Crystal & Space group & System & Method & Result \\
\hline
In2Se3 & P21 & temperature: 600, bands: hse06, carriers: electrons, doping: 19 & AMSET without the carriers' screening of phonons (r2SCAN's bands fitted to HSE06's, with spin-orbit coupling) & Seebeck coefficient with 10¹⁹ electrons per cm³ at 600 K by AMSET -268 μV/K; peak power factor with electrons at 600 K by AMSET 8.4 μW/(cm K²); peak power factor with electrons at 600 K by AMSET along the best axis 12.3 μW/(cm K²); ratio of the best axis's peak power factor with electrons at 600 K by AMSET to the worst axis's at that doping 5.3; peak figure of merit with electrons at 600 K for an assumed lattice 0.23 \\
Bi3SbTe6 & R-3m & - & AMSET without the carriers' screening of phonons (r2SCAN's bands fitted to HSE06's, with spin-orbit coupling) & Seebeck coefficient with 10¹⁹ electrons per cm³ at 600 K by AMSET -105 μV/K; rate at which polar phonons scatter electrons in the pure crystal at 600 K 57.7 per ps; share of polar phonons in the pure crystal's scattering of electrons at 600 K 90 %; conductivity with 10¹⁹ electrons per cm³ at 600 K by AMSET 387 S/cm \\